BiMgVO5 (P2_1/c), promethium-on-bismuth substitution
functional: r²SCAN with HSE06 band edges
remark: further charges may be stable; 4f levels left out
ε(+1/0) − Ev: 0.70 eV
Ec − ε(+1/0): 3.70 eV

InGeSe (R-3m), iodine-on-selenium substitution
functional: r²SCAN+rVV10 with HSE06 band edges
ε(+1/0) − Ev: 0.74 eV
Ec − ε(+1/0): 0.01 eV

1T-ZrSe2, aluminum-on-zirconium substitution
functional: r²SCAN+rVV10 with HSE06 band edges
ε(0/−1) − Ev: 0.01 eV
Ec − ε(0/−1): 0.96 eV

Ca(OH)Cl (P6_3mc), antisite chlorine on the oxygen sublattice
functional: r²SCAN with HSE06 band edges
ε(+1/−1) − Ev: 4.16 eV
Ec − ε(+1/−1): 2.73 eV

α-Si3N4 (P31c), Sc on Si's site, site 6c at 0.08 0.51 0
functional: r²SCAN with HSE06 band edges
remark: further charges may be stable
ε(+1/−1) − Ev: 0.89 eV
Ec − ε(+1/−1): 5.24 eV

ordered Mg0.5Zn0.5Se (Pmn2_1), lithium-on-zinc substitution
functional: DD-RSH-CAM
remark: further charges may be stable
ε(+1/0) − Ev: 0.47 eV
Ec − ε(+1/0): 3.30 eV
ε(0/−1) − Ev: 0.61 eV
Ec − ε(0/−1): 3.16 eV

CaGeO3 perovskite (Pnma), native germanium interstitial
functional: DFT-HSE06
ε(+4/+2) − Ev: 2.36 eV
Ec − ε(+4/+2): 1.53 eV

amorphous Sc2O3, interstitial Li, mean over sites
functional: DFT-HSE06
remark: this method failed its lab check; a learned potential made the glass; the carrier often lies away from the defect
ε(+1/0) − Ev: 4.95 eV
Ec − ε(+1/0): 0.54 eV